Calculations on orthorhombic RbKPuO4 (No. 63) with r2SCAN yield a net magnetic moment of 0.00 μB per formula unit.
With r2SCAN, we obtain for Cs2SnI2Cl2 (Fmm2) a net magnetic moment of 0.00 μB per formula unit.